Calculated properties

With LAK, we obtain for hexagonal Cs<sub>2</sub>AgAuTe<sub>2</sub> in P-6m2 an atomic volume of 39.3 Å³/atom.

Calculations on GaAl3P3As in Pm with DFT-PBEsol yield an electron effective mass of 0.34 m₀.

With DFT-r2SCAN, we obtain for cubic Li<sub>15</sub>Pd<sub>4</sub> in I-43d a T<sub>c</sub> using a Morel–Anderson pseudopotential μ* of 0.10 of 0.00 K and a T<sub>c</sub> using a Morel–Anderson pseudopotential μ* of 0.16 of 0.00 K.

With r²SCAN+rVV10, we obtain for cubic BaPtAs an electronic DOS at the Fermi energy of 0.29 per eV per atom.

With DFT-r2SCAN, we obtain for zinc-blende CdSe (biaxial ε<sub>∥</sub> = -1%, (110) plane) a min. optical phonon freq. at Γ (imag. as negative) of 164.9 cm⁻¹.

Calculations on monoclinic Sc<sub>2</sub>PdGa<sub>2</sub> in C2/m with DFT-r2SCAN yield a CIE L* of 76, a CIE a* of 1, a b* of 8 and a chroma C* of 8.

Calculations on orthorhombic Ba<sub>2</sub>MgAg in Cmcm with DFT-r2SCAN yield a spectral width of the indefinite-permittivity range of 0.00 eV and an average interband ε₂ between 800 and 2500 nm of 31.

Calculations on alluaudite-type KCu<sub>4</sub>(AsO<sub>4</sub>)<sub>3</sub> with DFT-r2SCAN yield an energy separation to the next valence band of the same spin of 0.00 eV.